Q: What does r2SCAN give for MnNi3Al4 (P4/mmm)?
A: The E above hull is 7 meV per atom, the cohesive energy per atom is 4.53 eV per atom, the D(EF) is 0.43 per eV per atom, the γ_band is 8.08 mJ/(mol K²) and the calculated density is 5.75 g/cm3.

Task: estimate the PBEsol+DMFT result for ScCo2Ga2 (I4/mmm, No. 139).
Answer: electronic specific heat coefficient 8.335 mJ/(mol K²)

Task: estimate the r²SCAN+rVV10 result for ordered Pa3PTe1.5S0.5 (C2/m, No. 12).
Answer: E above hull 28 meV per atom, cohesive energy per atom 6.08 eV per atom, D(EF) 1.61 per eV per atom, γ_band 22.80 mJ/(mol K²), calculated density 10.39 g/cm3 and spin-orbit-corrected formation energy per atom -1.203 eV per atom

Q: What does PBEsol+DMFT give for V (Im-3m, No. 229)?
A: The electronic specific heat coefficient is 5.553 mJ/(mol K²).
Experimentally, V (Im-3m) has a Sommerfeld coefficient of 9.2 mJ/(mol K²) (low temperature).

Task: estimate the PBEsol+DMFT result for a (100) slab of GdFe2B2 (I4/mmm, No. 139) (7.2 Å film).
Answer: electronic specific heat coefficient 40.405 mJ/(mol K²)

Task: estimate the PBEsol+DMFT result for HfRuCoAl (F-43m, No. 216) (on the lattice of HfRuIrAl).
Answer: electronic specific heat coefficient 0.804 mJ/(mol K²)

Task: estimate the PBEsol+DMFT result for TiCoGeSi (Pmn21, No. 31).
Answer: electronic specific heat coefficient 6.128 mJ/(mol K²)

Task: estimate the r2SCAN result for B13N2 (C2/m, No. 12).
Answer: S_vib at 50 K 0 J/(mol K), S_vib at 100 K 6 J/(mol K), S_vib at 200 K 36 J/(mol K), S_vib at 298 K 84 J/(mol K), S_vib at 600 K 243 J/(mol K) and S_vib at 1000 K 405 J/(mol K)